Computed values

r2SCAN+rVV10 run on rubidium copper chloride (Rb5CuCl6) in C2/m, No. 12 finished: first-neighbor distance r(Cu–Cl) = 2.17 Å, first-neighbor distance r(Rb–Cl) = 3.15 Å
r2SCAN meta-GGA run on Ti-Cu-Sn compound TiCuSn in I4/mmm, No. 139 finished: plasma frequency ω_p = 3.35 eV, rms band velocity at the Fermi level = 4.35 ×10⁵ m/s, ρ_0 × λ = 19.9 ×10⁻¹⁶ Ω m², minimum plasma energy ħω_p = 2.61 eV, maximum plasma energy ħω_p = 3.67 eV, product of resistivity and electron mean free path along the most favourable axis = 16.9 ×10⁻¹⁶ Ω m²
r2SCAN+rVV10 run on Rb2TeSe2 in Cmc21 finished: spontaneous electric polarisation (P_s) = 34.5 μC cm⁻², barrier height for polarisation switching, upper bound = 33.7 meV per atom, upper bound on the polar well depth = 33.7 meV per atom, upper limit on the intrinsic ferroelectric switching field E_sw = 8.2 MV/cm, nonpolar reference energy per atom above the polar state = 33.7 meV per atom
r2SCAN meta-GGA run on Ba7Sc(BO3)6 in R-3, No. 148 finished: average on-site force constant of Ba = 83 N/m, average on-site force constant of Sc = 199 N/m, average on-site force constant of B = 560 N/m, average on-site force constant of O = 261 N/m